Calculated properties

Compound & Space group & Case & Functional & Cubic force at classical thermal amplitudes (% of harmonic) & Four-phonon percentage of the total scattering rate of heat-carrying phonons & Wave-like tunneling share of κ$_{L}$ in percent \\
\hline
Rb$_{2}$LuScS$_{4}$ & P$\bar{3}$m1 & absolute temperature 600 K & r2SCAN+rVV10 & 27 & 14 & 7 \\
GdScS$_{3}$ & Pnma & absolute temperature 600 K & r2SCAN meta-GGA & 24 & 23 & 31 \\